Formula & Symmetry & System & Method & Acceptor ionization energy ΔEA from the valence band edge [eV] & Deepest defect level measured from the nearest band edge [eV] \\
\hline
Al₁₂C₅S₈ & I4̄ & N(S) defect & r2SCAN+rVV10, against HSE06's band edges & 0.65 & 0.65 \\